At the DFT-LDA level, SnZrCl6 (space group R-3, no. 148) shows a volume of the conventional unit cell (hexagonal axes) of 607.4 Å³ and a number of formula units Z of 3. According to PET-MAD-S 1.6 (machine-learned potential), Pb2TeS (space group R-3m) has a cell volume V (hexagonal axes) of 369.3 Å³, a number of formula units Z of 3 and a volume per atom of 30.77 Å³. According to DFT (PBE), InBN2 (space group P3m1, no. 156) has a cell volume of 42.72 Å³, a number of atoms in the cell of 4 and a volume per atom of 10.68 Å³. At the r2SCAN meta-GGA level, Pt2In3 (space group C2/m, no. 12) shows a cell volume V (Z = 2) of 201.2 Å³. At the r2SCAN meta-GGA level, SrCaCd2Pb2 (space group P3m1, no. 156) shows a unit cell volume of 175.0 Å³, a number of formula units Z of 1 and a volume per atom of 29.17 Å³. According to r2SCAN meta-GGA, BiTiO4 (space group P-1, no. 2) has a conventional cell volume of 292.8 Å³ and a number of formula units Z of 4. According to r2SCAN+rVV10, Cs3Bi2Cl9 (space group R3m, no. 160) has a conventional cell volume (hexagonal axes, 42 atoms) of 1355 Å³. At the DFT-LDA level, LiCaBi (space group P63mc) shows a conventional cell volume of 181.4 Å³, a number of atoms in the cell of 6 and a volume per atom of 30.23 Å³. According to BLYP, Ba2Pd2SiGe5 (space group Amm2, no. 38) has a volume of the unit cell of 474.3 Å³ and a number of formula units Z of 2. According to r2SCAN meta-GGA, Al2GeO5 (space group Cmcm, no. 63) has a unit cell volume of 315.2 Å³ and a number of atoms in the cell of 32. According to r2SCAN meta-GGA, Bi3Mo2AsO12 (space group P1, no. 1) has a cell volume V (Z = 1) of 252.4 Å³. At the r2SCAN+rVV10 level, Tl2Y2UTe6 (space group C2/m, no. 12) shows a unit cell volume (Z = 2) of 808.3 Å³ and a volume per atom of 36.74 Å³.